First-principles data

compound  space group  method  net magnetization [μB per atom]
MnFeTe2  Pccm  r2SCAN+rVV10  0.0
PbOs2O6  P-1  r2SCAN  0.0